Simulation summary

Task: estimate the r²SCAN result for RuSi₂ (Cmce, No. 64).
Answer: density 6.25 g/cm³, energy above competing phases -46 meV/atom and cohesive energy 5.77 eV/atom

Task: estimate the r2SCAN+rVV10 result for Cd₄PoTe₃ (I-42m, No. 121).
Answer: density 6.12 g/cm³, energy above competing phases 2 meV/atom and cohesive energy 2.37 eV/atom

Task: estimate the r²SCAN result for OsRe₂WC₂ (P3m1, No. 156).
Answer: density 18.33 g/cm³, cohesive energy 7.74 eV/atom and states at Fermi level 0.234 per eV per atom

Q: What does r²SCAN give for Ba4WSnO8 (P4/mmm)?
A: The density is 7.274 g/cm³, the mean distance to the nearest neighbour is 2.231 Å, the lattice constant a is 4.071 Å and the lattice constant c is 13.50 Å.

Q: What does r²SCAN give for Fe3IrPd2 (P4/mmm)?
A: The density is 11.62 g/cm³, the energy above competing phases is 43 meV/atom, the cohesive energy is 5.00 eV/atom and the states at Fermi level is 0.65 per eV per atom.

Task: estimate the r²SCAN result for CoTeO₄ (P2₁/c, No. 14).
Answer: density 6.24 g/cm³, energy above competing phases 22 meV/atom and cohesive energy 4.20 eV/atom

Task: estimate the r2SCAN+rVV10 result for MoSnO₅ (Cc, No. 9).
Answer: density 5.93 g/cm³, energy above competing phases 128 meV/atom and cohesive energy 5.29 eV/atom

Q: What does r²SCAN give for Fe₅GeB₂ (I4/mcm, No. 140)?
A: The density is 7.56 g/cm³, the energy above competing phases is 37 meV/atom, the cohesive energy is 5.10 eV/atom and the states at Fermi level is 0.47 per eV per atom.